Simulation summary

compound & symmetry & method & result \\
\hline
K3Pb2CeSe6 & No. 12 & r2SCAN+rVV10 & Bader partial charge averaged over K sites 0.80 e; Bader partial charge averaged over Pb sites 0.98 e; Bader partial charge averaged over Ce sites 1.86 e; Bader partial charge averaged over Se sites -1.04 e \\
V2O3F & Amm2 & r2SCAN+U & c-axis hole effective mass 1.7 mₑ; hole effective mass along the b axis 2.8 mₑ; hole eff. mass (a direction) 9.1 mₑ \\
TaW6Co & No. 123 & HSE & formation energy from the elements 0.1 eV per atom \\
LaPdAl & No. 189 & r²SCAN & unscreened Drude ħω_p 3.04 eV; minimum unscreened plasma energy over polarizations 2.57 eV; lowest volume plasmon energy Ep 12.81 eV; quasi-static Q_LSPR (−ε1/ε2) at 633 nm 0.03; solar absorptance at zero transmittance 42 %; daylight transmittance of a 10 nm film 24 % \\
ZrMn6AlSn5 & No. 187 & r²SCAN & C11 141 GPa; C12 30.6 GPa; C13 32.4 GPa; C33 180 GPa; C44 57.6 GPa \\
FrMnF3 & Pm-3m & r2SCAN+U & E(VB) − E(VB−1) in the spin channel of the valence-band maximum 0.00 eV \\
La2Rh4NiPdB2 & I4/mmm & MACE-MPA-0 (machine-learned potential) & volume per atom 16 Å^3/atom \\
BaAuZnSn2 & No. 119 & r²SCAN & formation energy from the elements -0.5 eV per atom \\
Zr(BH4)4 & No. 215 & r2SCAN+rVV10 & B/G ratio 1.61; longitudinal sound velocity vL 3.37 km/s; S-wave velocity VS 1.96 km/s; mean sound velocity vm 2.18 km/s; θD 310 K; minimum phonon thermal conductivity 0.93 W/m-K \\
NbAsSe3 & No. 62 & r2SCAN+rVV10 & Nb 4d orbital occupancy per atom 4.1; band center ε_4d − EF of occupied Nb states -2.43 eV; As 4s orbital occupancy per atom 1.8; band center ε_4s − EF of occupied As states -11.27 eV; As 4p orbital occupancy per atom 2.8; Se 4p orbital occupancy per atom 4.3 \\
K2Na4Co2O5 & No. 136 & HSE & largest unsigned sphere-projected magnetic moment among cobalt sites 2.37 μB; largest unsigned sphere-projected magnetic moment among oxygen sites 0.16 μB \\
Cu6TiWSe8 & No. 216 & TPSSh & theoretical bandgap energy 1.6 eV \\
YMnC2 & No. 194 & r²SCAN & total magnetic moment per atom 0.0 μB/atom \\
NiSb(0001) on a Cu3Sn(001) substrate & - & r2SCAN+rVV10 & work of separation 2.20 J/m2; shortest interatomic distance across the interface 2.36 Å; contact potential difference -0.04 eV \\
Rb2UBr6 & P21/c & HSE & largest unsigned sphere-projected magnetic moment among uranium sites 1.94 μB \\
CaTa4O11 & P6322 & r²SCAN & hole effective mass in the ab plane 2.5 mₑ; c-axis hole effective mass 7.6 mₑ \\